Computed values

LDA run on Ba2F2Se (#139) finished: unit cell volume = 229.8 Å³, number of atoms in the cell = 10, volume per atom = 22.98 Å³
r²SCAN+rVV10 run on Cl6PtTl2 (#225) finished: volume of the conventional unit cell = 911.2 Å³, number of atoms in the cell = 36